Simulation summary

With HSE06, we obtain for hexagonal La₃PdAl₃Si₂ (lanthanum palladium aluminum silicide) (P6̄2m, hexagonal) a density of states N(E) averaged over approximately E_F ± 0.2 eV of 0.410 states/eV per atom.
With SCAN, we obtain for TiNiSi (P4/nmm) a density of states N(E) averaged over approximately E_F ± 0.2 eV of 0.516 states/eV per atom.
With WC, we obtain for tetragonal MgHf₄N₅ (magnesium hafnium nitride) (I4/m, tetragonal) (+1.5% [001] uniaxial strain) a density of states N(E) averaged over approximately E_F ± 0.2 eV of 0.208 states/eV per atom.
Calculations on monoclinic intermetallic VHg (P2₁/m, monoclinic) with LDA (remark: doubtful) yield a density of states N(E) averaged over approximately E_F ± 0.2 eV of 1.061 states/eV per atom.
Calculations on a (101̄1) slab of rhombohedral ferric oxide (Fe₂O₃) (R3̄c, rhombohedral) (5.8 Å slab) with PBEsol yield a density of states N(E) averaged over approximately E_F ± 0.2 eV of 0.782 states/eV per atom, a spin polarization around the Fermi energy of -48.97 % and a largest atomic spin magnetic moment of 2.416 μB.
With vdW-DF3-opt2, we obtain for trigonal Ta₂Cr₃C₂N₃ (P3m1, trigonal) a density of states N(E) averaged over approximately E_F ± 0.2 eV of 0.253 states/eV per atom.
Calculations on trigonal MgTlO₆Br (P312, trigonal) with vdW-DF-cx yield a density of states N(E) averaged over approximately E_F ± 0.2 eV of 0.538 states/eV per atom.
Calculations on monoclinic La₂Sc₄As₂S (Cm, monoclinic) (biaxially strained by -0.8% in the (001) plane) with PBEsol yield a density of states N(E) averaged over approximately E_F ± 0.2 eV of 0.952 states/eV per atom, an elastic strain energy of 1.018 meV/atom and a half-trace of the in-plane stress tensor (compression negative) of -0.900 GPa.
With HISS, we obtain for monoclinic W₂Ru₂CN (Pm, monoclinic) a density of states N(E) averaged over approximately E_F ± 0.2 eV of 0.271 states/eV per atom.
With HSE06, we obtain for monoclinic As₂Te₂Se (P2₁/m, monoclinic) (remark: doubtful) a density of states N(E) averaged over approximately E_F ± 0.2 eV of 0.184 states/eV per atom.
With r2SCAN, we obtain for cubic intermetallic ZrAuCuIn (F4̄3m, cubic) (keeping the ZrIrCuIn lattice) a density of states N(E) averaged over approximately E_F ± 0.2 eV of 0.326 states/eV per atom, a mean carrier speed at the Fermi energy of 7.027 10⁵ m/s, an intraband plasma frequency ω_p (isotropic average) of 5.240 eV and a bulk resistivity × MFP, directional mean of 13.69 10⁻¹⁶ Ω m².
Calculations on tetragonal intermetallic BaCaMg (I4mm, tetragonal) (biaxially strained by -1% in the (110) plane) with r2SCAN yield a density of states N(E) averaged over approximately E_F ± 0.2 eV of 1.032 states/eV per atom, a mean carrier speed at the Fermi energy of 3.432 10⁵ m/s, an elastic strain energy of 0.980 meV/atom and a half-trace of the in-plane stress tensor (compression negative) of -0.420 GPa.
With r2SCAN+rVV10, we obtain for hexagonal intermetallic LaNi₂Ag₃ (P6/mmm, hexagonal) a density of states N(E) averaged over approximately E_F ± 0.2 eV of 0.364 states/eV per atom.
With HSE06, we obtain for monoclinic BaSnAs (barium tin arsenide) (P2₁/m, monoclinic) (remark: doubtful) a density of states N(E) averaged over approximately E_F ± 0.2 eV of 0.348 states/eV per atom.
Calculations on a (100) film of ZnIn8 (about 10 Å thick ({110} on the underlying cubic axes), with Al for the outermost In) with r2SCAN yield a density of states N(E) averaged over approximately E_F ± 0.2 eV of 0.456 states/eV per atom.
With LDA, we obtain for orthorhombic WTi₃Si₂Ge₂ (Pmmm, orthorhombic) a density of states N(E) averaged over approximately E_F ± 0.2 eV of 0.590 states/eV per atom.
Calculations on Re3S4Te2 (P3m1) with r2SCAN+rVV10 yield a density of states N(E) averaged over approximately E_F ± 0.2 eV of 0.741 states/eV per atom.
Calculations on tetragonal CSi₇ (P4̄m2, tetragonal) (+3% uniaxial deformation along [110], cell otherwise fixed) with r2SCAN yield a density of states N(E) averaged over approximately E_F ± 0.2 eV of 0.021 states/eV per atom, an elastic strain energy of 9.067 meV/atom and a uniaxial stress (tension positive) of 5.578 GPa.
With r2SCAN+rVV10, we obtain for tetragonal NbMnSb (niobium manganese antimonide) (P4/nmm, tetragonal) a density of states N(E) averaged over approximately E_F ± 0.2 eV of 0.721 states/eV per atom.
With HSE06, we obtain for β-W-type Nb₃In (biaxially strained by +2% in the (001) plane) a density of states N(E) averaged over approximately E_F ± 0.2 eV of 0.794 states/eV per atom, an elastic strain energy of 4.809 meV/atom and a half-trace of the in-plane stress tensor (compression negative) of 2.611 GPa.
Calculations on Na2AgInSe2 (P-6m2) (on the lattice of Na2AgAuSe2) with HSE06 yield a density of states N(E) averaged over approximately E_F ± 0.2 eV of 0.250 states/eV per atom.
Calculations on orthorhombic intermetallic ScPdAg (Cmcm, orthorhombic) with BLYP yield a density of states N(E) averaged over approximately E_F ± 0.2 eV of 0.532 states/eV per atom.
Calculations on orthorhombic RbVTe₃ (rubidium vanadium telluride) (C222₁, orthorhombic) (keeping the CsVTe₃ lattice) with HSE06 (remark: doubtful) yield a density of states N(E) averaged over approximately E_F ± 0.2 eV of 0.186 states/eV per atom.
With LAK, we obtain for InGaBi2 (C2/m) (+2.4% biaxial strain in the (001) plane) a density of states N(E) averaged over approximately E_F ± 0.2 eV of 0.342 states/eV per atom.
Calculations on trigonal TiSnPtSe₆ (titanium tin platinum selenide) (P3m1, trigonal) (ε_biax = +3.6% in the (0001) plane, all other strains zero) with optB88-vdW yield a density of states N(E) averaged over approximately E_F ± 0.2 eV of 0.333 states/eV per atom, an elastic strain energy of 26.47 meV/atom and a half-trace of the in-plane stress tensor (compression negative) of 4.665 GPa.
With WC, we obtain for the (11-20) surface of La2PdAgGe2 (P-6m2) (11.0 Å film) a density of states N(E) averaged over approximately E_F ± 0.2 eV of 0.721 states/eV per atom.
With OFR2, we obtain for rhombohedral intermetallic LaNi₄Al₃ (R3̄m, rhombohedral) a density of states N(E) averaged over approximately E_F ± 0.2 eV of 0.553 states/eV per atom.
With rVV10, we obtain for a sheet of monoclinic Zr₃TaSe₇Te (Cm, monoclinic) (1L) a density of states N(E) averaged over approximately E_F ± 0.2 eV of 0.392 states/eV per atom.
With PBEsol, we obtain for hexagonal zirconium nitride (ZrN) (P6̄2m, hexagonal) (biaxially strained by +2.4% in the (0001) plane) a density of states N(E) averaged over approximately E_F ± 0.2 eV of 0.679 states/eV per atom, an elastic strain energy of 20.90 meV/atom and a half-trace of the in-plane stress tensor (compression negative) of 10.53 GPa.
Calculations on tetragonal intermetallic HfV₂ (I4/mmm, tetragonal) with r2SCAN yield a density of states N(E) averaged over approximately E_F ± 0.2 eV of 1.096 states/eV per atom, a mean carrier speed at the Fermi energy of 2.889 10⁵ m/s, an intraband plasma frequency ω_p (isotropic average) of 4.308 eV, an intraband plasma energy for polarisation parallel to the basal plane of 4.583 eV, a c-axis Drude plasma frequency of 3.695 eV and a bulk resistivity × MFP, directional mean of 9.079 10⁻¹⁶ Ω m².
With LDA, we obtain for La4Sc (R-3m) (at 2 GPa) a density of states N(E) averaged over approximately E_F ± 0.2 eV of 1.705 states/eV per atom.
With r2SCAN-L, we obtain for trigonal Zr₃S₄Te₂ (P3̄m1, trigonal) (biaxially strained by -1% in the (0001) plane) a density of states N(E) averaged over approximately E_F ± 0.2 eV of 0.240 states/eV per atom.